Computed values

According to r2SCAN with HSE06 band edges, the B_Ge defect in Ba2Ge in Pnma (under the most favorable growth conditions for the defect) (remark: further charges may be stable) has a formation energy with the Fermi level at midgap of 2.13 eV.
According to r2SCAN with HSE06 band edges, interstitial O in Cd2OSe in I-42d (in the growth that favours it most) has a formation energy with the Fermi level at midgap of 1.28 eV.
At the r2SCAN+rVV10 with HSE06 band edges level, the O_i defect in smirnite (Bi2O5Te) (under the most favorable growth conditions for the defect) (remark: further charges may be stable) shows a formation energy with the Fermi level at midgap of 1.34 eV.
At the r2SCAN+rVV10 with HSE06 band edges level, interstitial I in rhombohedral SbI3 in R-3 (in equilibrium with the phases into which the crystal would decompose) (remark: further charges may be stable) shows a formation energy with the Fermi level at midgap of 1.75 eV.
According to r2SCAN with HSE06 band edges, the Li_Ca defect in B4CaS7 in Pmn2_1 (under the most favorable growth conditions for the defect) (remark: further charges may be stable) has a formation energy with the Fermi level at midgap of -0.03 eV.
According to r2SCAN with HSE06 band edges, the Nd_Zr defect in ordered Hf0.25Zr0.75O2 in I-42m (2b site (0, 0, 0.5), under growth conditions most favorable to the defect) has a formation energy with the Fermi level at midgap of 0.08 eV.
At the r2SCAN+rVV10 with HSE06 band edges level, the Te_Se defect in AgGaSeTe in Cc (under the most favorable growth conditions for the defect) shows a formation energy with the Fermi level at midgap of 0.03 eV.
According to r2SCAN with HSE06 band edges, Tm on Ac's site in TmAcWO6 in P312 (in the growth that favours it most) has a formation energy with the Fermi level at midgap of 1.59 eV.